First-principles data

According to MS-PBEl, Al2ZnW [I4/mmm] has a calculated E_gap of 0.0 eV.
At the HSE06 hybrid DFT level, CoRu2Ta [P4/mmm] shows a calculated E_gap of 0.0 eV.
At the HSE06 hybrid DFT level, CdZnAs2P2 [C2221] shows a calculated E_gap of 1.4 eV.
At the HSE06 hybrid DFT level, V2Se3 [P21/m] shows a calculated E_gap of 0.8 eV.
According to r²SCAN+rVV10, Tl3PbZrSe4I [P41] has a calculated E_gap of 1.5 eV.
At the r²SCAN+D3(BJ)-ATM level, ScOBr [C2/m] shows a calculated E_gap of 3.7 eV.
According to HSE06 hybrid DFT, PtFe4Zn11I32 [P1] has a calculated E_gap of 2.2 eV.
According to HSE06 hybrid DFT, Ag2SiTeSe2 [Cmc21] has a calculated E_gap of 1.7 eV.
According to r2SCAN meta-GGA, GaCuTm [Imm2] (remark: 4f levels left out) has a calculated E_gap of 0.0 eV.
In experiments on MgSe (zinc blende, F-43m), the band gap is 4.05 eV (300 K). According to r2SCAN meta-GGA, rock-salt MgSe [Fm-3m] has a calculated E_gap of 2.5 eV.
At the HSE06+D3 level, BaSnP2 [I-42d] shows a calculated E_gap of 1.4 eV.
At the r2SCAN meta-GGA level, Sr2HgIrO6 [R-3] shows a calculated E_gap of 0.6 eV.
At the HSE06 hybrid DFT level, K2Li2ZrSe4 [C2/m] shows a calculated E_gap of 1.7 eV.
At the M08-SO level, Li3PTeSe3 [Cm] (+0.75% biaxial strain parallel to (100)) shows a calculated E_gap of 4.5 eV.
According to HSE06 hybrid DFT, Ba2ZnWO6 [Fm-3m] (on the r2SCAN structure) has a calculated E_gap of 4.5 eV.
According to PBE0, Sn6Si3Ge [R3m] (at 1.5 GPa) has a calculated E_gap of 0.9 eV.
According to HSE06 hybrid DFT, RbKC2O2 [Cmcm] has a calculated E_gap of 3.4 eV.
According to r²SCAN+rVV10, Cs3PbNp3S8 [R-3m] has a calculated E_gap of 0.0 eV.
According to HSE06 hybrid DFT, RbIn2TlSe4 [P-6m2] has a calculated E_gap of 1.4 eV.
According to HSE06 hybrid DFT, TaSrNaS4 [P21/m] has a calculated E_gap of 3.2 eV.
At the r2SCAN meta-GGA level, Ga2Co3Fe [P4/mmm] shows a calculated E_gap of 0.0 eV.
According to r2SCAN meta-GGA, Rh2RuScB [P4/mmm] has a calculated E_gap of 0.0 eV.
At the r²SCAN+rVV10 level, La2PdAs2 [P63/mmc] shows a calculated E_gap of 0.0 eV.
At the HSE06 hybrid DFT level, Th3NpN6 [R-3] shows a calculated E_gap of 2.6 eV.